First-principles data

SrBi3 [Pm-3m] by optB88-vdW -> incompressibility 42 GPa
LiAuSb [F-43m] by r²SCAN -> smallest principal plasma frequency ħω_p 6.34 eV, flat-surface absorptance averaged over the solar spectrum 35 %, localized surface plasmon resonance quality factor −ε1/ε2 at 633 nm 2.00, reflectance at 633 nm 74 %, daylight transmittance at a film thickness of 10 nm 74 %, reflectance difference between polarizations at 633 nm 0 points
defect pyrochlore lead metastannate by r²SCAN -> heat of formation -1.46 eV per atom
Na2ZnGeS4 [Pc] by r²SCAN+rVV10 -> magnetic moment per atom 0.00 μB per atom